Calculated properties

## 15R-ZnS
Stillinger-Weber (force field) results
unit cell volume (hexagonal axes): 592.2 Å³
number of formula units Z: 15